V2SnO6 (C2/c, No. 15) was studied in DFT (PBEsol), where its unit cell volume (36 atoms) equals 404.2 Å³ and its volume per atom equals 11.23 Å³.
Within PBE+U, FeKS2O8 (C2/m, No. 12) is found to have a unit cell volume of 349.9 Å³ and a number of atoms in the cell of 24.
Within BLYP, SrZn2Ge2 (I4/mmm) is found to have a unit cell volume of 227.7 Å³ and a number of formula units Z of 2.
YAl3N4 (Pm) was studied in DFT (PBE), where its unit cell volume equals 99.14 Å³ and its number of atoms in the cell equals 8.
Mn10B4AsP (I422, No. 97) was studied in DFT (r2SCAN), where its unit cell volume equals 328.3 Å³, its number of formula units Z equals 2 and its volume per atom equals 10.26 Å³.
Re2Ti (P63/mmc, No. 194) was studied in DFT (r2SCAN), where its unit cell volume equals 193.5 Å³ and its number of formula units Z equals 4.
Within DFT (r2SCAN), LiNaSb2Te4 (R-3m, No. 166) is found to have a unit cell volume (hexagonal axes, 24 atoms) of 725.5 Å³.
CSi5 (P-6m2, No. 187) was studied in SevenNet-0 (machine-learned potential), where its unit cell volume (Z = 2) equals 196.2 Å³ and its volume per atom equals 16.35 Å³.
AlLaSe2 (P21/m, No. 11) was studied in DFT (PBEsol), where its unit cell volume (Z = 2) equals 187.4 Å³ and its volume per atom equals 23.43 Å³.
Within DFT (r2SCAN), antiperovskite PdCo3N is found to have a unit cell volume (Z = 1) of 54.45 Å³ and a volume per atom of 10.89 Å³.
LuAuTe2 (P3m1) was studied in DFT (r2SCAN), where its unit cell volume equals 120.4 Å³ and its number of atoms in the cell equals 4.
Ru2SiO6 (P-421m, No. 113) was studied in DFT (r2SCAN), where its unit cell volume equals 694.1 Å³, its number of atoms in the cell equals 72 and its volume per atom equals 9.640 Å³.
Within r2SCAN-L, MgRbN3O6 (R3, No. 146) is found to have a unit cell volume (hexagonal axes, Z = 3) of 410.4 Å³ and a volume per atom of 12.44 Å³.
Within DFT (r2SCAN), Sn4Rh3 (R-3m, No. 166) is found to have a unit cell volume (hexagonal axes, Z = 3) of 421.6 Å³ and a volume per atom of 20.08 Å³.
Within vdW-DF2, MoTi2C2Si (P3m1, No. 156) is found to have a unit cell volume of 152.7 Å³, a number of formula units Z of 2 and a volume per atom of 12.73 Å³.
Mn2Ni4GaGe (R-3m) was studied in DFT (r2SCAN), where its unit cell volume (hexagonal axes, 24 atoms) equals 287.5 Å³.
CaSi4O9 (C2, No. 5) was studied in DFT (r2SCAN), where its unit cell volume (Z = 4) equals 786.8 Å³.
CoPd (P-6m2, No. 187) was studied in MACE-MPA-0 (machine-learned potential), where its unit cell volume (2 atoms) equals 26.89 Å³ and its volume per atom equals 13.45 Å³.
Y2Si (I4/mcm) was studied in DFT (PBEsol), where its unit cell volume (12 atoms) equals 295.0 Å³.
Within r2SCAN+D4, GeSe2 (Ibam, No. 72) is found to have a unit cell volume (12 atoms) of 355.7 Å³.
Within DFT (r2SCAN), AuCu3Pd2 (Cmmm, No. 65) is found to have a unit cell volume (Z = 2) of 163.7 Å³.
Within SevenNet-0 (machine-learned potential), U3LaAs4 (Pm-3m, No. 221) is found to have a unit cell volume of 204.0 Å³ and a number of atoms in the cell of 8.
Cu4Na7As4 (Pm, No. 6) was studied in DFT (r2SCAN), where its unit cell volume (15 atoms) equals 327.1 Å³.
Pb5SnSeTe5 (Pm, No. 6) was studied in PET-OMat-S (machine-learned potential), where its unit cell volume (12 atoms) equals 412.2 Å³ and its volume per atom equals 34.35 Å³.
Within PET-MAD-S 1.6 (machine-learned potential), Ta2ScLuO8 (Cm, No. 8) is found to have a unit cell volume (24 atoms) of 340.0 Å³.
Within MACE-MPA-0 (machine-learned potential), MnP-type NiSi is found to have a unit cell volume (Z = 4) of 96.62 Å³.
ScLaF6 (P2/m, No. 10) was studied in PET-MAD-S 1.6 (machine-learned potential), where its unit cell volume (Z = 1) equals 118.4 Å³.
Within DFT (PBE), Al12W (Im-3, No. 204) is found to have a unit cell volume (Z = 2) of 436.4 Å³ and a volume per atom of 16.78 Å³.
Within DFT (r2SCAN), Pb2Ti6O (P-3m1, No. 164) is found to have a unit cell volume of 149.7 Å³ and a number of formula units Z of 1.
CuBe3GaO5 (P3m1) was studied in DFT (r2SCAN), where its unit cell volume equals 168.2 Å³, its number of atoms in the cell equals 20 and its volume per atom equals 8.410 Å³.
Within DFT (LDA), sulvanite NbCu3S4 is found to have a unit cell volume (8 atoms) of 155.0 Å³.
Within SevenNet-0 (machine-learned potential), ZnBe3O3Se (Pm, No. 6) is found to have a unit cell volume of 92.24 Å³ and a number of formula units Z of 1.